Task: estimate the rVV10 result for monoclinic Br1 F1 Sn1 in P2₁/m.
Answer: cell volume 156.2 Å³ and number of formula units Z 2

Task: estimate the r²SCAN result for trigonal Cu2 Sb4 Sr3 Zn2 in P-3m1.
Answer: cell volume (Z = 1) 292.4 Å³